At the DFT (r2SCAN) level, Sr2Au6ZnSi (R-3m) shows a mean atomic volume of 22.7 Å³/atom.